Computed values

- LaP₂ (lanthanum diphosphide) (Fm3̄m): AM05 DOS within ~0.2 eV of EF 0.992 states/eV per atom, mean carrier speed at the Fermi energy 5.499 10⁵ m/s
- Fe7Sn (I4/mmm), -3% uniaxial strain along [001]: r2SCAN meta-GGA DOS within ~0.2 eV of EF 0.487 states/eV per atom, spin polarisation near the Fermi level -29.46 %, largest single-site spin moment (m_max) 2.692 μB
- Nb₂CSe₂ (R3̄m), initial space group R3̄m: r2SCAN meta-GGA DOS within ~0.2 eV of EF 0.217 states/eV per atom
- SnMn₃Nb₂ (R3̄m): HSE06 hybrid DFT DOS within ~0.2 eV of EF 0.489 states/eV per atom, spin polarisation near the Fermi level -13.83 %, largest single-site spin moment (m_max) 4.156 μB
- L21 Co₂CrGe: DFT (PBEsol) DOS within ~0.2 eV of EF 0.615 states/eV per atom, mean carrier speed at the Fermi energy 1.916 10⁵ m/s, spin polarisation near the Fermi level 98.10 %, largest single-site spin moment (m_max) 2.091 μB, E_MAE (easy axis > 0) 0.000 meV per atom, K_MCA (> 0 for an easy axis) 0.000 MJ/m³
- Si₃C₂ (Cm), (001) plane strained biaxially by +1.6%, remaining dimensions unchanged: DFT-LDA DOS within ~0.2 eV of EF 0.164 states/eV per atom
- TiLaSiGe₂ (I4̄m2): r2SCAN meta-GGA DOS within ~0.2 eV of EF 0.627 states/eV per atom, Drude ħω_p (rms average over x, y and z) 2.819 eV, intraband plasma frequency ωp (E ∥ ab) 3.047 eV, Drude plasma energy ħω_p along the c axis 2.297 eV, direction-averaged ρλ 21.98 10⁻¹⁶ Ω m², in-plane ρ0 × λ (⊥ c) 18.90 10⁻¹⁶ Ω m²
- CuAgSrGe₂ (I4̄m2): r2SCAN meta-GGA DOS within ~0.2 eV of EF 0.305 states/eV per atom
- MnCuYTe₃ (Cmcm), isolated sheet, number of layers: 1: DFT-LDA DOS within ~0.2 eV of EF 0.178 states/eV per atom, spin polarisation near the Fermi level 24.72 %, largest single-site spin moment (m_max) 4.458 μB
- CoRhP (P4/nmm): HSE06 hybrid DFT DOS within ~0.2 eV of EF 0.481 states/eV per atom
- SnMg₂SrSi(100) surface (I4mm), slab thickness = 9.2 Å: DFT (PBEsol) DOS within ~0.2 eV of EF 0.414 states/eV per atom
- W₅Ta₂ (C2/m), (001) biaxial strain, ε = +2%: DFT (PBEsol) DOS within ~0.2 eV of EF 0.417 states/eV per atom, energy relative to the unstrained structure 18.93 meV per atom, mean in-plane stress (negative in compression) 9.227 GPa